r2SCAN with spin–orbit coupling gives the Na-Au-Bi compound Na2AuBi [Cmcm] (remark: The undoped crystal's own electrons and holes change the coefficient by 10 μV/K or more up to 10¹⁸ per cm³ at 300 K, up to 10¹⁹ at 600 K and up to 10²⁰ at 900 K, and the second set's often at heavier doping and lower temperature too. Those values hang on the gap, and on giving electrons and holes the same relaxation time. r2SCAN usually makes a gap too narrow. HSE06 gives these bands a gap of 0.39 eV) an undoped a-axis Seebeck coefficient at 300 K of -160 uV/K, an undoped a-axis Seebeck coefficient at 600 K of -153 uV/K, an undoped a-axis Seebeck coefficient at 900 K of -146 uV/K, an undoped b-axis Seebeck coefficient at 300 K of -217 uV/K, an undoped b-axis Seebeck coefficient at 600 K of -96 uV/K and an undoped b-axis Seebeck coefficient at 900 K of -5 uV/K.
r2SCAN with spin–orbit coupling gives Ag2ZnGeS4 [Pmn21] (remark: The undoped crystal's own electrons and holes change the coefficient by 10 μV/K or more up to 10¹⁸ per cm³ at 900 K, and the second set's often at heavier doping and lower temperature too. Those values hang on the gap, and on giving electrons and holes the same relaxation time. r2SCAN usually makes a gap too narrow. HSE06 gives these bands a gap of 1.89 eV) an undoped a-axis Seebeck coefficient at 900 K of -305 uV/K, an undoped b-axis Seebeck coefficient at 900 K of -614 uV/K and an intrinsic c-axis thermopower at 900 K of -605 uV/K.
HSE06 with spin–orbit coupling gives 2H-GeSi an intrinsic Seebeck coefficient at 600 K of -262 uV/K and an intrinsic Seebeck coefficient at 900 K of -218 uV/K.
HSE06 with spin–orbit coupling predicts that Cd2OS [Cm] has an intrinsic Seebeck coefficient along the direction of highest electrical conductivity at 900 K of -152 uV/K, a Seebeck coefficient S of the undoped material at 900 K along the axis of second-highest conductivity of -667 uV/K and a S (undoped, third-best conducting axis, 900 K) of -685 uV/K.